Calculated properties

At the PET-OMAD-S (machine-learned potential) level, Ti2Ge2SeS (#99) shows a unit cell volume (6 atoms) of 95.63 Å³. According to MACE-MPA-0 (machine-learned potential), HfTiGe (#189) has a unit cell volume (9 atoms) of 158.1 Å³ and a volume per atom of 17.57 Å³. According to DFT-LDA, Li2CdIn (#216) has a unit cell volume of 279.1 Å³ and a number of formula units Z of 4. According to r2SCAN+rVV10, YGaS3 (#40) has a unit-cell volume (20 atoms) of 506.4 Å³. According to r2SCAN+D3(BJ), Bi8Te9 (#166) has a cell volume (hexagonal axes) of 1783 Å³, a number of atoms in the cell of 51 and a volume per atom of 34.96 Å³. At the r2SCAN meta-GGA level, Pd4PtBi (#12) shows a unit cell volume of 197.4 Å³ and a number of formula units Z of 2. At the r2SCAN meta-GGA level, Pd13Al5 (#12) shows a cell volume of 520.2 Å³, a number of atoms in the cell of 36 and a volume per atom of 14.45 Å³. At the r2SCAN meta-GGA level, NbMoB2 (#38) shows a volume of the unit cell (8 atoms) of 86.64 Å³. According to BEEF-vdW, thio-LISICON Li4GeS4 has a conventional cell volume of 683.3 Å³ and a number of atoms in the cell of 36. According to SevenNet-l3i5 (machine-learned potential), Ti2N2O (#139) has a cell volume V (10 atoms) of 143.8 Å³. According to PET-MAD-S 1.6+D3(BJ) (machine-learned potential), In6P4SbAs (#6) has a unit cell volume of 325.4 Å³ and a number of formula units Z of 1. According to r2SCAN meta-GGA, Rb2HfSi2O7 (#11) has a unit-cell volume of 349.2 Å³ and a number of atoms in the cell of 24. At the r2SCAN meta-GGA level, tetragonal tungsten trioxide (#130) shows a unit-cell volume of 216.6 Å³ and a number of formula units Z of 4. At the r2SCAN meta-GGA level, cubic Laves phase uranium dialuminide (remark: doubtful) shows a unit cell volume (24 atoms) of 456.3 Å³ and a volume per atom of 19.01 Å³. At the r2SCAN meta-GGA level, PdGa (#221) shows a unit cell volume of 29.13 Å³ and a number of atoms in the cell of 2. According to EAM (force field), Ni8AgAu (#10) has a conventional cell volume of 123.9 Å³ and a number of formula units Z of 1.